compound	symmetry	case	method	remark	absorption onset (α = 1 μm⁻¹) [eV]
Ca2Al3O6	I-43m	gap: HSE06, wavelength: 589, thickness: 500	r²SCAN with independent particles and HSE06's gap, where absorption reaches 1 per μm	by direct transitions alone, 0.21 eV above the indirect gap	2.00